| compound | symmetry | functional | remark | result |
|---|---|---|---|---|
| Ba$_{3}$SnTi$_{2}$O$_{9}$ | P4/mmm | PBE+U | - | unit-cell volume 207.7 Å³; number of atoms in the cell 15; volume per atom 13.85 Å³ |
| beta-MoSi$_{2}$ | P6$_{2}$22 | PET-OMAD-S (machine-learned potential) | - | unit-cell volume 118.9 Å³; number of atoms in the cell 9; volume per atom 13.22 Å³ |
| As$_{4}$SeS$_{3}$Br$_{4}$ | Cm | PET-OMat-S+D3(BJ) (machine-learned potential) | doubtful: it relaxed to a cell whose proportions differ from the given one's by over 8% | unit-cell volume 610.9 Å³; number of atoms in the cell 24 |
| CaLaMg | I4mm | rMS-RPBEl | - | unit-cell volume 212.0 Å³; number of atoms in the cell 6 |